Task: estimate the r2SCAN result for Co1 Ga1 I1 O6 [#163].
Answer: unit cell volume 194.4 Å³ and number of formula units Z 2